First-principles data

At the PBEsol+D3 level, Sr3Ge2O7 in I4/mmm shows a theoretical energy band gap of 1.4 eV.

At the r2SCAN level, rock-salt SnS in Fm-3m shows a theoretical energy band gap of 0.0 eV. Experimentally, SnS (orthorhombic, Pnma) has a band gap of 1.11 eV (single crystal, 77 K, indirect, optical absorption).

At the HSE06+D3(BJ) level, ZrSnS3Se in P3m1 shows a theoretical energy band gap of 1.3 eV.

According to HSE06, NaZn4As3 in P63/mmc has a theoretical energy band gap of 0.4 eV.

According to r2SCAN+rVV10, HfF4·3H2O in P21/c has a theoretical energy band gap of 6.8 eV.

According to GW (G0W0 from r2SCAN), NaBiHf2O6 in Imm2 has a theoretical energy band gap of 4.7 eV.

At the r2SCAN+rVV10 level, Cs2SnSe4 in C2/m shows a theoretical energy band gap of 1.7 eV.

According to HSE06, Y3RhNi in P21/m has a theoretical energy band gap of 0.0 eV.

At the GW (G0W0 from r2SCAN) level, tavorite iron fluorosulfate in C2/c shows a theoretical energy band gap of 4.2 eV.

According to r2SCAN, RbNa3Cu2P2 in Pm has a theoretical energy band gap of 0.7 eV.

At the PBEsol level, Cu8In2Sb in C2/m shows a theoretical energy band gap of 0.0 eV.

At the HSE06 level, Ca2NiPtP2 in Pmc21 shows a theoretical energy band gap of 0.3 eV.